Simulation summary

We ran r2SCAN+rVV10 on a GaP(110)/BeS(110) stack and found that its work of interfacial separation is 0.30 J/m2, its shortest interatomic distance across the interface is 2.19 Å and its interface dipole is 0.17 eV.